Computed values

Compound	Symmetry	System	Functional	Remark	Result
nickel tellurite	Pnma	start: r²SCAN	G0W0 from r²SCAN	-	fundamental gap from single-shot GW on top of r²SCAN 3.86 eV; spin-conserving E$_{g}$^dir (G0W0/r²SCAN) 3.87 eV; CBM spin splitting (G0W0, r²SCAN starting point) 0.00 eV; quasiparticle spin splitting of the VB edge in r²SCAN-based G_0W_0 0.00 eV
rhombohedral LaGaO3	R-3c	-3% uniaxial strain along [0001]	PBEsol	-	minimum optical phonon frequency ω$_{min}$ at the Γ point (imaginary modes negative) 75.93 cm⁻¹; average lattice thermal conductivity at 300 K 4.707 W/mK; lattice thermal conductivity perpendicular to the c axis at 300 K 4.380 W/mK; c-axis phonon thermal conductivity κ$_{ph}$ at T = 300 K 5.362 W/mK; direction-averaged lattice contribution to the thermal conductivity at 300 K with every element isotopically pure 4.716 W/mK
BaMn$_{2}$SbAs	I4mm	-	PBEsol	not the ground state	elastic stiffness constant C$_{13}$ 52.69 GPa; elastic stiffness constant C$_{33}$ 91.86 GPa; elastic stiffness constant C$_{44}$ 49.56 GPa; maximum local spin moment 2.125 μB; Voigt-Reuss-Hill Poisson ratio ν$_{VRH}$ 0.265; longitudinal wave velocity of the polycrystalline aggregate 4.229 km s⁻¹
Rb$_{3}$Cu$_{2}$PdF$_{9}$	P-3m1	-	HSE06	-	computed E$_{g}$ (direct) 2.80 eV
PdAuSn	F-43m	-	PBEsol	doubtful: two programs disagree under PBEsol	reflectivity at 589 nm 64.32 %; RI at 589 nm 1.181; RI at 193 nm 1.123
CuCo$_{3}$(PO$_{4}$)$_{4}$	Pm	-	r²SCAN+U shifted to the HSE06 gap	-	principal refractive index at 589 nm (20° from a) 2.15; refractive index n$_{b}$ at 589 nm 2.66; refractive index at 589 nm at 22° to the c axis 2.84
B2 nickel monoaluminide	-	-	WC	-	DOS near E$_{F}$ (about ±0.4 eV) 0.441 states/eV per atom
YWN$_{3}$	Ama2	-	r2SCAN	-	N rms displacement from equilibrium along a, ⟨u_a²⟩^(1/2), at 298 K 0.072 Å; square root of the b-axis mean-square displacement of N at 298 K 0.093 Å; root-mean-square displacement of nitrogen along the c axis at 298 K 0.088 Å
indium	I4/mmm	(110) facet, terminated by a half layer of In over In	r2SCAN	-	isotropic surface stress f (tensile positive) 0.7 N/m
Rb2MgCdF6	Fm-3m	neutral F interstitial, 30-atom cell, from the pure elements	r2SCAN	-	ΔE$_{f}$ 1.01 eV
InPaSe$_{3}$	Cmcm	-	r²SCAN+rVV10	-	computed E$_{g}$ (direct) 1.03 eV; computed band gap with SOC 0.77 eV
Sr$_{3}$LaNb$_{3}$O$_{12}$	R3	-	r2SCAN	signs depend on the cell's orientation	piezoelectric strain constant d11 -4.0 pC/N; piezoelectric strain constant d14 5.4 pC/N; piezoelectric strain constant d15 14.8 pC/N; piezoelectric strain constant d22 4.0 pC/N; piezoelectric strain constant d31 0.0 pC/N; piezoelectric strain constant d33 2.1 pC/N
potassium hydrogen selenite	P-1	-	r2SCAN	-	Se rms displacement from equilibrium along a, ⟨u_a²⟩^(1/2), at 298 K 0.131 Å; square root of the b-axis mean-square displacement of Se at 298 K 0.115 Å; root-mean-square displacement of selenium along the c axis at 298 K 0.117 Å; O rms displacement from equilibrium along a, ⟨u_a²⟩^(1/2), at 298 K 0.155 Å; square root of the b-axis mean-square displacement of O at 298 K 0.137 Å; root-mean-square displacement of oxygen along the c axis at 298 K 0.151 Å
LiPdF6	R-3	-	HSE06	-	computed E$_{g}$ (direct) 1.31 eV
PuGa$_{2}$	P6/mmm	(10-10) facet, terminated by a half layer of Pu over Ga	r2SCAN	-	γ$_{surf}$ 1.34 J/m²
Al0.4375Ga0.5625N/In0.3125Al0.25Ga0.4375N on GaN(10−10)	-	-	HSE06 + spin-orbit coupling	-	conduction band step from the first layer to the second layer -0.938 eV; computed bandgap of the first layer 3.911 eV; computed bandgap of the second layer 2.655 eV
TaIr$_{3}$(100) on Fe(100)	-	-	r²SCAN+rVV10	-	work of separation (WoS) 6.29 J/m²; minimum distance across the interface d$_{min}$ 2.57 Å; ΔΦ (film relative to the substrate) 1.30 eV
SrGaAlS$_{4}$	P4/nbm	-	mBEEF	-	directionally averaged hole effective mass (harmonic mean) 0.989 mₑ
Ca$_{5}$Ag$_{2}$Al	I4/mcm	-	r2SCAN	-	unscreened free-carrier plasma energy ħω_p 2.62 eV; unscreened plasma energy (minimum over polarisation directions) 2.55 eV; first (lowest) plasmon energy 4.08 eV; width of the transparency window above the plasmon 0.00 eV; −ε$_{1}$/ε$_{2}$ at 633 nm 1.2; solar absorptance α$_{s}$ (opaque) 29 %
BaSrAg$_{3}$	Cmcm	(001) facet, terminated by BaSrAg$_{3}$ over BaSrAg$_{3}$	r2SCAN	-	work function Φ 2.83 eV
Ti4ZnC2Bi	P-6m2	-	r2SCAN	-	reflectance (λ = 450 nm) 45 %; reflectance (λ = 550 nm) 49 %; reflectance (λ = 633 nm) 52 %; reflectance (λ = 650 nm) 53 %
PbSnTe$_{2}$	P4/mmm	-	r²SCAN + spin-orbit coupling	The undoped crystal's own electrons and holes change the coefficient by 10 μV/K or more up to 10¹⁹ per cm³ at 300 K, up to 10¹⁹ at 600 K and up to 10²⁰ at 900 K, and the second set's often at heavier doping and lower temperature too. Those values hang on the gap, and on giving electrons and holes the same relaxation time. r2SCAN usually makes a gap too narrow. HSE06 gives these bands a gap of 0.04 eV	intrinsic conductivity per unit relaxation time (σ/τ) at T = 600 K 4.9 ×10¹⁸ per Ω m s; intrinsic conductivity per unit relaxation time (σ/τ) at T = 900 K 9.4 ×10¹⁸ per Ω m s
GeSeS	P2$_{1}$/c	vacant Se site, in the growth that favours it most	r²SCAN+rVV10 with HSE06 band edges	-	formation energy for E$_{F}$ in the middle of the band gap 1.48 eV
LiAcZr2N4	Cmcm	-	r2SCAN	-	m$_{e}$* along a 0.23 mₑ; m$_{e}$* along b 0.47 mₑ; effective electron mass in the c direction 0.63 mₑ